compound	symmetry	method	result
BiAu$_{2}$Ca$_{2}$Sb	Pm	r2SCAN+rVV10	states at the Fermi level per eV per atom of its element (Ca 3d) 0.016; states at the Fermi level per eV per atom of its element (Au 5d) 0.005; states at the Fermi level per eV per atom of its element (Bi 6s) 0.010; states at the Fermi level per eV per atom of its element (Bi 6p) 0.034; states at the Fermi level per eV per atom of its element (Sb 5s) 0.006; states at the Fermi level per eV per atom of its element (Sb 5p) 0.034
anti-Th3P4-type Pr$_{4}$As$_{3}$	-	r2SCAN+rVV10	states at the Fermi level per eV per atom of its element (Pr 5d) 1.43; states at the Fermi level per eV per atom of its element (As 4s) 0.010; states at the Fermi level per eV per atom of its element (As 4p) 0.19
Al$_{3}$GaPt$_{4}$Sr$_{2}$	P$\bar{4}$m2	r2SCAN meta-GGA	states at the Fermi level per eV per atom of its element (Sr 4d) 0.40; states at the Fermi level per eV per atom of its element (Pt 5d) 0.28; states at the Fermi level per eV per atom of its element (Ga 4s) 0.053; states at the Fermi level per eV per atom of its element (Ga 4p) 0.59; states at the Fermi level per eV per atom of its element (Al 3p) 0.42
Rh$_{2}$LaCa$_{2}$	Immm	r2SCAN meta-GGA	states at the Fermi level per eV per atom of its element (Ca 3d) 0.27; states at the Fermi level per eV per atom of its element (La 5d) 0.63; states at the Fermi level per eV per atom of its element (La 4f) 0.063; states at the Fermi level per eV per atom of its element (Rh 4d) 0.19
Mn$_{5}$Se$_{8}$	P$\bar{3}$m1	r2SCAN meta-GGA	states at the Fermi level per eV per atom of its element (Mn 3d) 0.23; states at the Fermi level per eV per atom of its element (Se 4p) 0.37
SrNi2RuGa4	R-3m	r2SCAN meta-GGA	states at the Fermi level per eV per atom of its element (Sr 4d) 0.47; states at the Fermi level per eV per atom of its element (Ni 3d) 0.51; states at the Fermi level per eV per atom of its element (Ru 4d) 0.72; states at the Fermi level per eV per atom of its element (Ga 4s) 0.037; states at the Fermi level per eV per atom of its element (Ga 4p) 0.30
Al$_{2}$Rh$_{3}$Mn	P$\bar{3}$m1	r2SCAN meta-GGA	states at the Fermi level per eV per atom of its element (Mn 3d) 0.25; states at the Fermi level per eV per atom of its element (Rh 4d) 0.21; states at the Fermi level per eV per atom of its element (Al 3p) 0.11
Ni$_{5}$MnSe	P4/mmm	r2SCAN meta-GGA	states at the Fermi level per eV per atom of its element (Mn 3d) 0.063; states at the Fermi level per eV per atom of its element (Ni 3d) 0.52; states at the Fermi level per eV per atom of its element (Se 4p) 0.12
Al$_{9}$Ca$_{5}$	R$\bar{3}$m	r2SCAN meta-GGA	states at the Fermi level per eV per atom of its element (Ca 3d) 0.42; states at the Fermi level per eV per atom of its element (Al 3p) 0.37
Ti4AuSi4	C2/m	r2SCAN meta-GGA	states at the Fermi level per eV per atom of its element (Ti 3d) 0.87; states at the Fermi level per eV per atom of its element (Au 5d) 0.12; states at the Fermi level per eV per atom of its element (Si 3p) 0.089
Ca2MgIn6	P-3m1	r2SCAN meta-GGA	states at the Fermi level per eV per atom of its element (Ca 3d) 0.33; states at the Fermi level per eV per atom of its element (In 5s) 0.058; states at the Fermi level per eV per atom of its element (In 5p) 0.33
InAg$_{9}$Mg$_{2}$	P4/mmm	r2SCAN meta-GGA	states at the Fermi level per eV per atom of its element (Ag 4d) 0.035; states at the Fermi level per eV per atom of its element (In 5s) 0.077; states at the Fermi level per eV per atom of its element (In 5p) 0.52
Bi$_{2}$In	P2$_{1}$/m	r2SCAN+rVV10	states at the Fermi level per eV per atom of its element (In 5s) 0.082; states at the Fermi level per eV per atom of its element (In 5p) 0.20; states at the Fermi level per eV per atom of its element (Bi 6s) 0.021; states at the Fermi level per eV per atom of its element (Bi 6p) 0.32
RhBa$_{2}$C$_{2}$	P$\bar{3}$m1	r2SCAN meta-GGA	states at the Fermi level per eV per atom of its element (Ba 5d) 1.16; states at the Fermi level per eV per atom of its element (Rh 4d) 0.34; states at the Fermi level per eV per atom of its element (C 2p) 0.24
Y6SbTe5	C2/m	r2SCAN+rVV10	states at the Fermi level per eV per atom of its element (Y 4d) 0.84; states at the Fermi level per eV per atom of its element (Sb 5s) 0.006; states at the Fermi level per eV per atom of its element (Sb 5p) 0.078; states at the Fermi level per eV per atom of its element (Te 5s) 0.008; states at the Fermi level per eV per atom of its element (Te 5p) 0.076
GaV$_{2}$	Pnma	r2SCAN meta-GGA	states at the Fermi level per eV per atom of its element (V 3d) 0.71; states at the Fermi level per eV per atom of its element (Ga 4s) 0.009; states at the Fermi level per eV per atom of its element (Ga 4p) 0.097
Sr11In3Al4	Fm-3m	r2SCAN meta-GGA	states at the Fermi level per eV per atom of its element (Sr 4d) 0.25; states at the Fermi level per eV per atom of its element (In 5s) 0.006; states at the Fermi level per eV per atom of its element (In 5p) 0.67; states at the Fermi level per eV per atom of its element (Al 3p) 0.12
Ag4Ga2Al3	P3m1	r2SCAN meta-GGA	states at the Fermi level per eV per atom of its element (Ag 4d) 0.054; states at the Fermi level per eV per atom of its element (Ga 4s) 0.12; states at the Fermi level per eV per atom of its element (Ga 4p) 0.28; states at the Fermi level per eV per atom of its element (Al 3p) 0.31
CaY2S3	P-3m1	r2SCAN meta-GGA	states at the Fermi level per eV per atom of its element (Ca 3d) 0.22; states at the Fermi level per eV per atom of its element (Y 4d) 0.65; states at the Fermi level per eV per atom of its element (S 3p) 0.042
NpCeN$_{3}$	Pnma	r2SCAN meta-GGA	states at the Fermi level per eV per atom of its element (Ce 5d) 0.048; states at the Fermi level per eV per atom of its element (Ce 4f) 1.63; states at the Fermi level per eV per atom of its element (Np 6d) 0.036; states at the Fermi level per eV per atom of its element (Np 5f) 0.51; states at the Fermi level per eV per atom of its element (N 2p) 0.016
InZn$_{2}$MgAc	I$\bar{4}$m2	r2SCAN meta-GGA	states at the Fermi level per eV per atom of its element (Ac 6d) 1.23; states at the Fermi level per eV per atom of its element (Ac 5f) 0.12; states at the Fermi level per eV per atom of its element (Zn 3d) 0.013; states at the Fermi level per eV per atom of its element (In 5s) 0.018; states at the Fermi level per eV per atom of its element (In 5p) 0.38
Mo$_{3}$InTe$_{3}$	P6$_{3}$/m	r2SCAN+rVV10	states at the Fermi level per eV per atom of its element (In 5s) 0.001; states at the Fermi level per eV per atom of its element (In 5p) 0.034; states at the Fermi level per eV per atom of its element (Mo 4d) 0.11; states at the Fermi level per eV per atom of its element (Te 5s) 0.002; states at the Fermi level per eV per atom of its element (Te 5p) 0.017
Ca2Ag3InAl4	P-4m2	r2SCAN meta-GGA	states at the Fermi level per eV per atom of its element (Ca 3d) 0.43; states at the Fermi level per eV per atom of its element (Ag 4d) 0.070; states at the Fermi level per eV per atom of its element (In 5s) 0.027; states at the Fermi level per eV per atom of its element (In 5p) 0.31; states at the Fermi level per eV per atom of its element (Al 3p) 0.55
RhNiSr	Imma	r2SCAN meta-GGA	states at the Fermi level per eV per atom of its element (Sr 4d) 0.15; states at the Fermi level per eV per atom of its element (Ni 3d) 0.85; states at the Fermi level per eV per atom of its element (Rh 4d) 0.71